First-principles data

Formula, Space group, Functional, Unit cell volume [Å³], Number of atoms in the cell, Volume per atom [Å³]
Zr4Mo, I4/m, PET-OMAD-S (machine-learned potential), 206.4, 10, 20.64